Computed values

According to MS0, MgZrRu$_4$ (F-43m) has a unit cell volume (24 atoms) of 381.5 Å³.
According to r2SCAN, ZrSb(PO$_4$)$_3$ (R3c) has a volume of the conventional unit cell (hexagonal axes, 102 atoms) of 1470 Å³.
At the r2SCAN+rVV10 level, InNb$_4$Te$_4$Se$_4$ (R3m) shows a unit cell volume (hexagonal axes, Z = 3) of 1030 Å³.
At the r2SCAN level, InOsO$_4$ (P2$_1$/c) shows a volume of the conventional unit cell (Z = 2) of 142.0 Å³.
According to r2SCAN+rVV10, Ga$_2$GeO$_5$ (P-1) has a volume of the unit cell of 334.4 Å³ and a number of formula units Z of 4.
At the PBE0 level, SrCdB$_2$O$_5$ (C2/c) shows a conventional cell volume of 862.6 Å³ and a number of formula units Z of 8.
At the PBE level, Tl$_6$NbAsSe$_8$ (P-43m) shows a unit cell volume of 518.0 Å³ and a number of formula units Z of 1.
According to r2SCAN+U, MgMn$_2$TiO$_6$ (R3) has a cell volume V (hexagonal axes, Z = 3) of 309.0 Å³.
At the r2SCAN+rVV10 level, Si$_4$(OH)$_5$F$_{11}$ (P1) shows a unit cell volume (Z = 1) of 206.8 Å³ and a volume per atom of 8.270 Å³.
At the r2SCAN level, LiInO2 (P4/nmm) shows a unit cell volume of 91.04 Å³, a number of formula units Z of 2 and a volume per atom of 11.38 Å³.
At the r2SCAN+rVV10 level, HfTa$_2$O$_7$ (Pnma) shows a unit cell volume of 458.0 Å³ and a number of formula units Z of 4.
According to r2SCAN, In$_4$PAsSb$_2$ (P-42m) has a unit cell volume (8 atoms) of 247.9 Å³ and a volume per atom of 30.99 Å³.
According to r2SCAN, SrCd$_2$Sn$_2$ (I4/mmm) has a cell volume of 285.4 Å³ and a number of atoms in the cell of 10.
According to MACE-MPA-0 (machine-learned potential), AlBSbAs (Pm) has a unit-cell volume (16 atoms) of 334.8 Å³.
According to r2SCAN+rVV10, CuPtNi$_2$Al$_2$ (Amm2) has a unit-cell volume (Z = 2) of 148.3 Å³.
At the r2SCAN level, La$_2$Au$_3$Ga$_4$Sn (P-4m2) shows a volume of the conventional unit cell of 214.3 Å³, a number of formula units Z of 1 and a volume per atom of 21.43 Å³.